- Zn3BeO4 in No. 31, mobile holes (h⁺): r2SCAN with spin–orbit coupling thermoelectric power at 600 K and a carrier density of 1e+18 cm⁻³ 730 μV/K, thermoelectric power at 600 K and a carrier density of 1e+19 cm⁻³ 532 μV/K, thermoelectric power at 600 K and a carrier density of 1e+20 cm⁻³ 340 μV/K, thermoelectric power at 600 K and a carrier density of 1e+21 cm⁻³ 174 μV/K
- Y6SbTe3Se2 in No. 12: r2SCAN+rVV10 unscreened Drude plasma energy 3.34 eV, minimum principal-axis bare plasma energy ħω_p,min 2.58 eV, lowest plasmon frequency 16.08 eV, −ε′/ε″ (633 nm) 0.17, solar absorptivity of the opaque material 51 %, visible transmittance T_vis at a film thickness of 10 nm 67 %
- AgCu3Bi3 in No. 107: DFT-PBEsol lowest optical phonon frequency at Γ (imaginary shown as negative) 10.58 cm⁻¹
- KFeF3 (potassium iron trifluoride) in No. 65: r2SCAN+U magnetic moment per atom 0.00 Bohr magnetons per atom
- CsLiBa2I6 in No. 146: r2SCAN+rVV10 convex hull distance ΔE_hull 119 meV per atom, E_coh per atom 3.34 eV/atom, mass density 3.99 g/cm3, formation energy E_f calculated with spin–orbit coupling (SOC) -1.770 eV/atom
- C7H7IN2O in No. 2: HSE06+D3(BJ) (remark: doubtful: it includes the strain energy of another functional's geometry) formation enthalpy -0.22 eV/atom
- Al2SiSe(102) surface in No. 122: r2SCAN+rVV10 surface energy 0.95 J/m2
- Y5Ge6 in No. 65: DFT-r2SCAN plasma energy ħω_p 3.26 eV, rms electron group velocity at EF 4.80 ×10⁵ m/s, ρ0λ product 23.8 ×10⁻¹⁶ Ω m², lowest plasma frequency ωp 1.90 eV, largest intraband plasma frequency 4.68 eV, product of bulk resistivity and mean free path (ρ0λ) along the optimal axis 11.8 ×10⁻¹⁶ Ω m²